First-principles data

According to r²SCAN+U, Rb3CaMn2F9 [P-3m1, #164] has an average volume of rubidium atoms by Bader partitioning of 24.2 Å^3, an average volume of calcium atoms by Bader partitioning of 11.2 Å^3, an average volume of manganese atoms by Bader partitioning of 9.8 Å^3 and an average volume of fluorine atoms by Bader partitioning of 15.2 Å^3.
According to r2SCAN meta-GGA, Ra2Sc2O5 [Pbam] has a scandium 3d occupation number per atom of 1.3, a band center ε_3d − E_VBM of occupied Sc states of -2.13 eV, an oxygen 2p occupation number per atom of 5.2 and a band center ε_2p − E_VBM of occupied O states of -1.66 eV.
According to r²SCAN+rVV10, a (11-20)-oriented surface of La3HfBi5 [P63/mcm, #193] (top layer Bi, then 2 La) has a mean in-plane tensile surface stress of 0.8 N/m.
At the HSE06 hybrid DFT level, PbZn3Se2Te2 [Cm, #8] shows a hole effective mass (harmonic mean over directions) of 0.629 m_e.
At the r2SCAN meta-GGA level, SrZnOS [P63mc, #186] (remark: signs depend on the cell's orientation) shows an ionic part of the EO coefficient r33 of 1.92 pm/V, an ionic part of the EO coefficient r13 of 0.27 pm/V and an ionic part of the EO coefficient r51 of 0.11 pm/V.
At the HSE06+D3(BJ) level, Mo3SnS7Te [P3m1, #156] shows a mean density of states in a window of roughly ±0.4 eV centred on E_F of 0.055 states/eV per atom, a modulus of rigidity (Hill average) of 34.85 GPa, a Young's modulus (Voigt–Reuss–Hill average) of 88.84 GPa, a single-crystal elastic constant C11 of 223.0 GPa, a single-crystal elastic constant C12 of 62.44 GPa and a single-crystal elastic constant C13 of 11.36 GPa.
At the r²SCAN with spin–orbit coupling level, electrons as charge carriers in PdGeO4 [C2/m, #12] shows a thermopower at 600 K for a doping level of 1e+18 cm⁻³ of -714 uV/K, a thermopower at 600 K for a doping level of 1e+19 cm⁻³ of -516 uV/K, a thermopower at 600 K for a doping level of 1e+20 cm⁻³ of -320 uV/K and a thermopower at 600 K for a doping level of 1e+21 cm⁻³ of -156 uV/K.
According to HSE06 hybrid DFT, Rb3RhH6 [Fm-3m] has a cell volume per atom of 16.6 Å³ per atom.
According to r2SCAN meta-GGA, the (110) surface of Ga2Si2O7 [C2/m] (14.5 Å film) has a γ_surf of 0.67 J/m2.
At the DFT-LDA level, Pb4CdSe2Te3 [R3m, #160] shows a hole effective mass (harmonic mean over directions) of 0.194 m_e.
According to r2SCAN meta-GGA, Cu4AgSb [F-43m, #216] has an ε_1 at 633 nm of -18 and an imaginary dielectric function ε_2(633 nm) of 20.
At the PBEsol+D3 level, ZnInGaSe3Te [P1, #1] shows a theoretical band gap of 1.01 eV.
According to HSE06 with spin–orbit coupling, the In0.125Al0.5625Ga0.3125N/InGaN (In fraction 0.1875) interface on a (0001) ZnO substrate (remark: this method failed a lab check: barrier for holes) has a VBO (first layer − the second layer) of -0.459 eV.
At the r²SCAN+rVV10 level, non-crystalline SiBN:H (13 at.% Si, 62 at.% B, 14 at.% N and 11 at.% H, 2.615 g/cm3) (remark: a learned potential made the glass) shows an E-modulus of 308.429 GPa, a mean coordination number of 5.078, a mean bond length of 1.787 angstrom, a formation energy of -0.038 eV per atom and a pressure (p) of 6.919 GPa.
According to r²SCAN+rVV10, the BaZrO3(100)/rhombohedral InSe(0001) interface has a work of separation of 0.34 J/m2, a minimum interfacial distance of 3.24 angstrom and a dipole potential step across the interface of 0.16 eV.
At the r²SCAN+U shifted to the HSE06 gap level, LiMn2F7 [C2/c] shows a long-wavelength index of refraction of 1.62, an electronic part of the relative permittivity (ε_el) of 2.64, a RI at 589 nm of 1.67, a birefringence Δn at long wavelengths of 0.119, a birefringence Δn at 589 nm of 0.137 and an Abbe number of 16.
At the r²SCAN+rVV10 level, Na5NbS4Cl2 [Amm2, #38] shows an average volume of sodium atoms by Bader partitioning of 9.9 Å^3, an average volume of niobium atoms by Bader partitioning of 14.4 Å^3, an average volume of sulfur atoms by Bader partitioning of 39.1 Å^3 and an average volume of chlorine atoms by Bader partitioning of 37.2 Å^3.
According to r2SCAN meta-GGA, CaZrHf2O7 [C2, #5] has a wavenumber of the lowest-lying optical phonon at the Brillouin zone centre (negative if imaginary) of 47.75 cm^-1, a direction-averaged optical dielectric constant of 3.563 and a polarization-averaged long-wavelength refractive index of 1.888.
According to r2SCAN meta-GGA, CsNbO3 [P21/c, #14] (600 K) has a 100 × F_cubic/F_harmonic at classical thermal displacements of 22, a percentage share of four-phonon interactions in the scattering of heat-conducting phonons of 17 and a coherences' conductivity κ_C as a percentage of total lattice thermal conductivity of 56.
At the DFT (PBEsol) level, LaAuGa6 [P4/mmm, #123] (at a pressure of 5 GPa) shows a mean density of states in a window of roughly ±0.2 eV centred on E_F of 0.256 states/eV per atom.
At the r2SCAN meta-GGA level, W2RuIr [Pmma, #51] shows a ruthenium electric field gradient (V_zz) of -0.50 ×10²¹ V/m², an absolute value of eQV_zz/h at the ruthenium nucleus of 5.54 MHz and a Ru NQR frequency ν_NQR (highest line) of 1.59 MHz.
At the r2SCAN meta-GGA level, Mn2Ti3O8 [C2/m] shows an E_form of -2.90 eV per atom.
At the r2SCAN meta-GGA level, a (001)-oriented surface of Sc4SiS2 [Cmcm, #63] (top layer a half layer of Sc, then S, Sc and ScSi) shows a mean in-plane tensile surface stress of 1.3 N/m.
At the r2SCAN meta-GGA level, a (11-1)-oriented surface of CaNbF6 [C2/m, #12] (top layer F, then CaNbF4, from the bulk band edges) shows a surface electron affinity (EA) of 3.91 eV.